DFT results

Calculations on In4Bi3As (space group P-43m) (wavelength: 532, thickness: 10) with DFT-PBEsol yield a reflectance at 532 nm of 40 %, a plasmonic quality factor −ε$_1$/ε$_2$ at 532 nm of 0.00, a color coordinate L* of 70, an a* (redness/greenness) of 2, a yellowness (b*) of -2 and a CIELAB chroma C*$_{ab}$ of 3.